Q: What does r2SCAN+rVV10 give for ThTe2I2 [C2/m] (T = 600 K)?
A: The a-axis phonon thermal conductivity κ_ph is 0.43 W/(m·K), the b-axis lattice thermal conductivity is 0.60 W/(m·K) and the lattice thermal conductivity κ_l in the c direction is 0.27 W/(m·K).

Task: estimate the r2SCAN+U result for Co2O(PO4) [I41/amd].
Answer: α_s (opaque sample) 80 %, fraction of daylight transmitted by a 10-nm-thick film 92 %, width of the hyperbolic region 0.21 eV and average imaginary part of the interband relative permittivity (800–2500 nm) 5.6

Q: What does r2SCAN+rVV10 give for cubic LaPt2(111)/cubic Ar(111)?
A: The shortest nearest-neighbor distance across the interface is 3.56 Å and the interfacial dipole is 0.58 eV.

Task: estimate the r2SCAN shifted to the HSE06 gap result for Tm3CuSiS7 [P63].
Answer: real part of the refractive index at 589 nm with the electric field perpendicular to c 2.73 and n (E ∥ c, λ = 589 nm) 2.65

Task: estimate the r2SCAN+SOC result for valence-band holes in Cu2HgGeSe3S [Cm] (remark: The undoped crystal's own electrons and holes change the coefficient by 10 μV/K or more up to 10¹⁹ per cm³ at 300 K, up to 10²⁰ at 600 K and up to 10²⁰ at 900 K, and the second set's often at heavier doping and lower temperature too. Those values, of which some even have their sign reversed, hang on the gap, and on giving electrons and holes the same relaxation time. r2SCAN usually makes a gap too narrow. HSE06 gives these bands a gap of 0.58 eV).
Answer: absolute Seebeck coefficient S(T = 600 K) at doping level N = 1e+18 cm⁻³ -54 μV/K, absolute Seebeck coefficient S(T = 600 K) at doping level N = 1e+19 cm⁻³ 38 μV/K, absolute Seebeck coefficient S(T = 600 K) at doping level N = 1e+20 cm⁻³ 241 μV/K and absolute Seebeck coefficient S(T = 600 K) at doping level N = 1e+21 cm⁻³ 118 μV/K

Q: What does r2SCAN+rVV10 give for KSnAsS5 [Pbam]?
A: The compression modulus is 21 GPa.

Q: What does the study of doping limits (r2SCAN+rVV10, against HSE06's band edges) give for HoSbTe3 [R-3m]?
A: The CBM energy minus n-type Fermi-level pinning energy is 0.55 eV.

Q: What does PBEsol+DMFT give for CrW3 [Immm]?
A: The maximum PM-phase persistent d-shell moment is 0.122 μB, the largest instantaneous d-shell magnetic moment is 1.874 μB and the quasi-particle mass in units of the bare band mass is 1.105.